{"formula": "Cu₄AgBe₃", "sg": "P4/mmm", "case": "spin-orbit: if heavy", "xc": "linear response in r2SCAN", "electron-phonon coupling strength": 0.31}